First-principles data

Q: What does DFT (r2SCAN) give for U5Si4 (P6/mmm)?
A: The total magnetic moment is 0.00 μB per formula unit.